{"compound": "NbZrSc14", "space_group": "Amm2, no. 38", "method": "r2SCAN", "volume [Å³ per atom]": 24.2}
{"compound": "Ge2SiSe4", "space_group": "P21/c", "method": "r²SCAN+rVV10", "C46 [GPa]": 1.5}
{"compound": "SnNi3", "space_group": "I4/mmm, no. 139", "observed": "SnNi3 (P63/mmc): formation enthalpy -97.3 kJ/mol, or -0.252 eV/atom (298 K)", "method": "r2SCAN", "ΔHf [eV/atom]": -0.11}
{"compound": "Pt9Nb2Mg", "space_group": "P4/mmm, no. 123", "method": "r2SCAN", "electric field gradient Vzz at Mg [×10²¹ V/m²]": 0.33, "quadrupole asymmetry parameter for magnesium": 0.00, "magnitude of CQ(Mg) [MHz]": 1.59, "highest Mg NQR frequency [MHz]": 0.478, "electric field gradient Vzz at Nb [×10²¹ V/m²]": 0.60, "quadrupole asymmetry parameter for niobium": 0.00}